InN (F-43m) | r2SCAN+rVV10 | ρ 6.91 g cm⁻³ | cohesive energy 3.86 eV/atom | DOS at E$_{F}$ 0.002 per eV per atom; vs expt.: density = 6.97 g/cm³ (cubic, X-ray); InN (P63mc): cohesive energy = 3.86 eV per atom (heats of formation)
Ta$_{2}$PdTe$_{6}$ in bilayer form | r2SCAN+rVV10 (remark: this method failed a lab check: work of separation) | work of separation W$_{sep}$ 0.351 J m-2
FePt$_{6}$Cu (Fm-3m), double counting: fixed, bands: r2scan, kelvin: 600 | r2SCAN+DMFT at 600 K with a fixed double counting | percentage of magnetic-ion-derived states at the poorer edge of the DMFT gap E$_{g}$, reported as 0 if E$_{g}$ is zero or set by a wide band 0.00 % | average long-lived magnetic moment of the Fe atoms from DMFT 2.81 Bohr magnetons
Cd4ZnO5 (I4) | HSE06 + spin-orbit coupling | undoped electrical conductivity over relaxation time along the a axis at 600 K 0.00049 ×10¹⁸ per Ω m s | undoped electrical conductivity over relaxation time along the a axis at 900 K 0.027 ×10¹⁸ per Ω m s | undoped electrical conductivity over relaxation time along the c axis at 600 K 0.00049 ×10¹⁸ per Ω m s | undoped electrical conductivity over relaxation time along the c axis at 900 K 0.028 ×10¹⁸ per Ω m s
RbBi2Cl7 (Cmmm) | r2SCAN+rVV10 | hull distance 57 meV/atom | cohesive energy 2.94 eV/atom | ρ 3.94 g cm⁻³ | formation energy per atom including spin-orbit coupling -1.339 eV/atom
La$_{2}$Ni$_{3}$MnGe$_{4}$ (P-4m2) | r²SCAN | volume per atom 17.7 Å3/atom
a-Ta-Hf-O (cation ratio Ta:Hf = 63:37) | r2SCAN with HSE06's shift (remark: a learned potential made the glass) | calculated optical gap E$_{opt}$ from Tauc extrapolation 4.772 eV | n(633 nm) 2.086
Rh$_{3}$IrAl$_{4}$ (Pmmm) | r²SCAN | σ$_{abs}$/V for a small spherical nanoparticle in water at λ = 400–700 nm 17 μm²/μm³ | σ$_{abs}$/V for a small spherical nanoparticle in water at λ = 700–1350 nm 7.1 μm²/μm³
(211)-oriented pyrochlore Ca$_{2}$Ta$_{2}$O$_{7}$ surface | r2SCAN+rVV10 | surface energy γ 1.98 J m-2
ZnAlPSe (R3m), $\mathrm{Va_{P}}$ defect | r2SCAN with HSE06 band edges (remark: further charges may be stable) | (-1/-2) defect level above the top of the valence band 2.06 eV | (-1/-2) defect level below the bottom of the conduction band 0.85 eV | (-2/-3) defect level above the top of the valence band 2.76 eV | (-2/-3) defect level below the bottom of the conduction band 0.15 eV
monolayer MoSe$_{2}$ stacked on monolayer PbI$_{2}$ | r2SCAN+rVV10 with HSE06 band edges | E$_{c}$(MoSe$_{2}$) - E$_{c}$(PbI$_{2}$) 0.434 eV
Na$_{3}$CeTh$_{2}$Te$_{6}$ (C2/m) | r2SCAN+rVV10 | electric field gradient V$_{zz}$ at Th -2.48 ×10²¹ V/m² | quadrupole asymmetry parameter for thorium 0.02 | Th quadrupolar coupling constant C$_{Q}$ (absolute value) 186 MHz | highest ν$_{NQR}$(Th) 55.9 MHz
Ba$_{2}$ZnSc(BO$_{3}$)$_{3}$ (P-1), electrons | r2SCAN + spin-orbit coupling | S at carrier concentration 1e+18 cm⁻³ and T = 300 K -445 uV/K | S at carrier concentration 1e+19 cm⁻³ and T = 300 K -252 uV/K | S at carrier concentration 1e+20 cm⁻³ and T = 300 K -91 uV/K | S at carrier concentration 1e+21 cm⁻³ and T = 300 K -8 uV/K
Ca$_{2}$PO$_{3}$N (Pnma), electrons | r2SCAN + spin-orbit coupling | S at carrier concentration 1e+18 cm⁻³ and T = 300 K -432 uV/K | S at carrier concentration 1e+19 cm⁻³ and T = 300 K -240 uV/K | S at carrier concentration 1e+20 cm⁻³ and T = 300 K -83 uV/K | S at carrier concentration 1e+21 cm⁻³ and T = 300 K -65 uV/K
YScHf2As4 (P2/m) | r²SCAN | average interband ε₂ between 800 and 2500 nm 7.6
Re2OBr8 (P-1) | r2SCAN+rVV10 | calculated band gap 0.00 eV
GaAlO$_{3}$ (Pna2$_{1}$) | r²SCAN | elastic constant C$_{44}$ 91.5 GPa | elastic constant C$_{55}$ 66.9 GPa | elastic constant C$_{66}$ 114 GPa
B19 MoIr, T = 600 K | r²SCAN (remark: metallic, and in good metals electrons carry most of the heat; by r2SCAN, their part is 64 W/(m K) at 300 K; the lattice part leaves out scattering by electrons, so may be too high) | lattice thermal conductivity κ$_{L}$ 9.8 W/m·K | κ$_{L}$ (isotopically pure) 11 W/m·K | lattice thermal conductivity including grain-boundary scattering (100 nm grains) 7.7 W/m·K | lattice contribution to the thermal diffusivity 3.5 mm²/s | volumetric heat capacity at constant volume 2.77 MJ/(m³ K) | anharmonic phonon linewidth as a percentage of phonon frequency (weighted by heat capacity) 0.81
NiPd$_{5}$Au$_{4}$ (P4/mmm) | r²SCAN | DOS(E$_{F}$) (with SOC) 0.55 per eV per atom
Rb$_{6}$I$_{2}$Cl$_{3}$ (C2/m) | r2SCAN+rVV10 | first-neighbor distance r(Rb–Cl) 3.30 Å | first-neighbor distance r(Rb–I) 3.59 Å
LiInSe$_{2}$ (Pna2$_{1}$) | r2SCAN+rVV10 | density of states effective mass for electrons 0.26 m₀ | electron effective density of states (Nc) at room temperature 3.3e+18 cm⁻³ | splitting between the lowest and second-lowest conduction bands 0.68 eV | hole mass 1.3 m₀ | m$_{h}$* (DOS) 1.7 m₀ | effective density of states in the valence band at room temperature 5.4e+19 cm⁻³
La$_{3}$Sb$_{2}$Se (P-3m1) | r²SCAN | ρ$_{0λ}$ along c 39.57 10⁻¹⁶ Ω m²
La3InSb (Fmmm) | r2SCAN+rVV10 | number of electrons in occupied 5p states per In atom 2.2 | centroid of the occupied In 5p PDOS (E$_{F}$ = 0) -1.45 eV | number of electrons in occupied 5s states per Sb atom 1.4 | centroid of the occupied Sb 5s PDOS (E$_{F}$ = 0) -9.45 eV | number of electrons in occupied 5p states per Sb atom 3.5 | centroid of the occupied Sb 5p PDOS (E$_{F}$ = 0) -2.75 eV
BaH$_{2}$TeO$_{2}$F$_{4}$ (Pmn2$_{1}$), holes | r2SCAN + spin-orbit coupling (remark: The holes are so heavy that they may hop rather than move in bands, which the calculation assumes) | S at carrier concentration 1e+18 cm⁻³ and T = 300 K 837 uV/K | S at carrier concentration 1e+19 cm⁻³ and T = 300 K 638 uV/K | S at carrier concentration 1e+20 cm⁻³ and T = 300 K 440 uV/K | S at carrier concentration 1e+21 cm⁻³ and T = 300 K 242 uV/K